Simulation summary

compound; space group; theory; result
C28H32N6; P-1; r²SCAN+rVV10; "mean Bader charge (C) 0.21 e; mean Bader charge (H) 0.04 e; mean Bader charge (N) -1.22 e"
AsFe3Mg2; R-3m; DFT-r2SCAN; "mean Bader charge (Mg) 1.57 e; mean Bader charge (Fe) -0.61 e; mean Bader charge (As) -1.31 e"